{"formula": "tetragonal V2ScYO8", "sg": "I-4", "xc": "DFT (PBEsol)", "lowest zone-center optical phonon frequency (negative if imaginary) [1/cm]": 155.8, "orientationally averaged electronic relative permittivity ε_r,∞": 5.601, "isotropically averaged refractive index n(λ → ∞)": 2.367, "birefringence n_∥ − n_⊥ relative to the optic axis": -0.135}
{"formula": "tetragonal V2Si", "sg": "I4/mcm", "xc": "SevenNet-l3i5 (machine-learned potential)", "lowest zone-center optical phonon frequency (negative if imaginary) [1/cm]": 132.9}
{"formula": "monoclinic GaIn3P2Sb2", "sg": "C2", "xc": "DFT (PBEsol)", "lowest zone-center optical phonon frequency (negative if imaginary) [1/cm]": 48.69}
{"formula": "TiNb2Al", "sg": "P42/mmc", "xc": "MACE-MPA-0 (machine-learned potential)", "lowest zone-center optical phonon frequency (negative if imaginary) [1/cm]": 104.4}
{"formula": "Pb2HfTiO6", "sg": "Imm2", "xc": "DFT (PBEsol)", "lowest zone-center optical phonon frequency (negative if imaginary) [1/cm]": 25.44, "orientationally averaged electronic relative permittivity ε_r,∞": 6.710, "isotropically averaged refractive index n(λ → ∞)": 2.590}
{"formula": "orthorhombic AgRh2Ca2", "sg": "Immm", "xc": "DFT (r2SCAN)", "lowest zone-center optical phonon frequency (negative if imaginary) [1/cm]": 68.92}
{"formula": "trigonal PdHfTe4", "sg": "P-3m1", "xc": "DFT (PBEsol)", "lowest zone-center optical phonon frequency (negative if imaginary) [1/cm]": 27.08, "ρ_ph(300 K) in the ab plane [micro-ohm cm]": 32.52, "ρ_ph(300 K) along c [micro-ohm cm]": 58.23, "electron-phonon coupling parameter": 0.272, "electronic mean free path at room temperature [nm]": 11.71}
{"formula": "La2ScSn2", "sg": "Immm", "xc": "DFT (PBEsol)", "lowest zone-center optical phonon frequency (negative if imaginary) [1/cm]": 65.67, "electron-phonon coupling parameter": 0.238, "electronic mean free path at room temperature [nm]": 4.705}